La3Cu3Ga (Cmcm) / r²SCAN / ε_2^inter(3 eV) 7.5 / ε_2^inter(5 eV) 7.3
tetragonal Ru₅Al₄Si (P4/mmm, tetragonal) / r²SCAN / elastic shear modulus 123 GPa / elastic modulus (E) 314 GPa / ν 0.28 / theoretical density 8.17 g cm⁻³ / bulk modulus 233 GPa / universal anisotropic index 0.03
hexagonal MgZn₃Al₃ (P6₃/m, hexagonal) / r²SCAN / ⟨q_Bader⟩(Mg) 1.57 e / ⟨q_Bader⟩(Zn) -0.82 e / ⟨q_Bader⟩(Al) 0.30 e
MgZnIn (P-62m) / GGA-PBEsol / near-Fermi-level density of states (DOS, window half-width ≈ 0.2 eV) 0.318 states/eV per atom
monoclinic La₄Ru₃ (C2/m, monoclinic) / r²SCAN / calculated band-gap energy 0.0 eV
orthorhombic Ti₃CrC₄ (Cmmm, orthorhombic) / r²SCAN / formation energy -0.7 eV/atom
monoclinic MgSiAsP (Cc, monoclinic), point defect Hᵢ / HSE / ε(1-/1+) − E_v 1.32 eV / E_c − ε(1-/1+) 0.54 eV
monoclinic Rh₄Ge₃Sb (Pm, monoclinic) / r²SCAN / 400–700 nm absorption cross section per volume of a sphere in water in the small-particle limit 11 μm²/μm³ / 700–1350 nm absorption cross section per volume of a sphere in water in the small-particle limit 3.7 μm²/μm³
tetragonal RbSn₂Br₅ (I4/mcm, tetragonal) / r²SCAN+rVV10 / V/N 32 Å³/atom
CrTiWO6 (P42nm) / r²SCAN+U / nearest-neighbour bond length d(Ti–O) 1.91 Å / nearest-neighbour bond length d(W–O) 1.93 Å / nearest-neighbour bond length d(Cr–O) 1.97 Å
tetragonal YRuSn₃ (I4mm, tetragonal), (100) facet, 4.7 Å film / LDA (remark: doubtful: the cells may differ in a second way, such as a distortion that only some of them made, so their differences needn't come from the stated change) / near-Fermi-level density of states (DOS, window half-width ≈ 0.2 eV) 0.600 states/eV per atom
Ca3Au4P2 (C2/m) / r²SCAN / C46 -1.5 GPa
monoclinic Cs₃Rb₂AgCl₆ (C2/m, monoclinic) / r²SCAN+rVV10 / EFG V_zz (Rb) 3.52 ×10²¹ V/m² / asymmetry parameter of the electric field gradient at Rb 0.01 / Rb quadrupolar coupling constant C_Q (absolute value) 11.4 MHz / highest NQR transition frequency for Rb 5.68 MHz / EFG V_zz (Ag) 3.36 ×10²¹ V/m² / asymmetry parameter of the electric field gradient at Ag 0.16
cubic Ca₆In₂NS (Fm3̄m, cubic) / r²SCAN+rVV10 / formation energy relative to the convex hull 47 meV atom⁻¹ / energy of cohesion 3.68 eV/atom / theoretical density 3.21 g cm⁻³
hexagonal CsNdO₂ (P6₃/mmc, hexagonal), electrons / r²SCAN + SOC / peak thermoelectric power factor per relaxation time at room temperature 11 ×10¹⁰ W/(m K² s) / peak thermoelectric power factor per relaxation time at 600 K 32 ×10¹⁰ W/(m K² s) / peak thermoelectric power factor per relaxation time at 900 K 55 ×10¹⁰ W/(m K² s)
Sc2Te3 (R-3m) / r²SCAN+rVV10 / formation energy relative to the convex hull 58 meV atom⁻¹ / energy of cohesion 4.57 eV/atom / theoretical density 5.24 g cm⁻³ / formation energy E_f calculated with spin–orbit coupling (SOC) -1.375 eV/atom; vs observed: Sc2Te3 (phase not stated): cohesive energy 4.38 eV per atom (heats of formation), density 5.29 g/cm³
orthorhombic FeAlO₃ / r²SCAN+U / n-type DOS effective mass 9.4 m_e / conduction band effective density of states N_c at room temperature 7.2e+20 per cm³ / CB1–CB2 separation within the CBM spin channel 0.00 eV / energy offset to the CBM of the other spin channel 0.14 eV / hole mass 3.4 m_e / m_h* (DOS) 2.0 m_e
orthorhombic SrLa₄As₅ (Immm, orthorhombic) / r²SCAN+rVV10 / ε_2^inter(3 eV) 5.8 / ε_2^inter(5 eV) 6.9
monoclinic Mg₃Zn₄Ga₂ (C2/m, monoclinic) / r²SCAN / EFG V_zz (Ga) 6.50 ×10²¹ V/m² / asymmetry parameter of the electric field gradient at Ga 0.11 / Ga quadrupolar coupling constant C_Q (absolute value) 26.9 MHz / highest NQR transition frequency for Ga 13.5 MHz
Li2CrVO4 (P2/m) / r²SCAN+U shifted to the HSE06 gap / RI at 589 nm (close to the ab-plane normal) 1.95 / refractive index at 589 nm in a direction 6° from the a axis 2.13 / refractive index along the b axis at 589 nm 2.35
cubic Cu₇Cd (Fm3̄m, cubic) / PET-OMAD-S (machine-learned potential) / frequency of the lowest Γ-point optical mode (negative values denote imaginary frequencies) 82.84 1/cm
Pa3Rh3Sb4 (R3m) / r²SCAN / theoretical density 9.22 g cm⁻³ / decomposition energy ΔE_d (compound minus competing phases) 275 meV atom⁻¹ / energy of cohesion 5.23 eV/atom
AlN, (Be_Al–Be_Al) defect complex / HSE (remark: the host may rearrange around Be_Al–Be_Al(+1)) / pairing energy (Be_Al⁰ + Be_Al⁰ + h⁺ -> (Be_Al–Be_Al)¹⁺, energy cost of separating the pair) 1.04 eV
Pd(001) coating on LiNbO₃(112̄0) (lithium niobate structure) / r²SCAN+rVV10 with HSE06 band edges / electron Schottky barrier 1.41 eV
rhombohedral SnBiSb₂ (R3̄m, rhombohedral) / r²SCAN+rVV10, from the Fermi surface / average plasma frequency ω_p 8.41 eV
monoclinic ordered Cd₀.₄Zn₀.₆Se₀.₆Te₀.₂S₀.₂ (Cm, monoclinic) / rev-vdW-DF2 (remark: doubtful: it includes the strain energy of another functional's geometry) / formation energy -0.6 eV/atom
ScPt(111)/ThO₂(111) contact / r²SCAN+rVV10 with HSE06 band edges (remark: this method failed a lab check: a barrier's change between two metals on one substrate) / electron Schottky barrier 2.03 eV / hole Schottky barrier 4.00 eV
monoclinic YbGeBr₄ (P2/m, monoclinic) / r²SCAN+rVV10 shifted to the HSE06 gap / refractive index for 589 nm light polarised parallel to the a-axis 2.12 / refractive index along the c axis at 589 nm 2.72 / refractive index along the b axis at 589 nm 2.77
tetragonal La₂Rh₂Sb (P4/mbm, tetragonal) / r²SCAN / La 5d PDOS at E_F (states/eV/La atom) 0.45 / La 4f PDOS at E_F (states/eV/La atom) 0.089 / Rh 4d PDOS at E_F (states/eV/Rh atom) 0.48 / Sb 5s PDOS at E_F (states/eV/Sb atom) 0.034 / Sb 5p PDOS at E_F (states/eV/Sb atom) 0.65
tetragonal Sr₂Au₃ZnSb₄ (P4̄m2, tetragonal) / r²SCAN+rVV10 / number of 5p electrons per antimony atom in filled states 4.0 / E_F-referenced center of mass of the occupied Sb 5p partial DOS -3.59 eV
Hf3PtSe8 (C2/m), sheet, 2 layers / HSE06+D3 / CBM depth below vacuum 4.7 eV
cubic La₂₁Mn₈Sn₇C₁₂ (Fm3̄m, cubic) / r²SCAN (remark: With all its spins parallel, the crystal lies 13 meV per spin above this order in r2SCAN, which is far less than in the model. So its spins don't follow the model, and none of these values can be relied on) / Neel temperature 232 K / mean-field estimate of the ordering temperature 459 K / paramagnetic Curie–Weiss temperature 205 K / magnon energy bandwidth 134 meV / spin-wave velocity v_sw (maximum) 18 km s⁻¹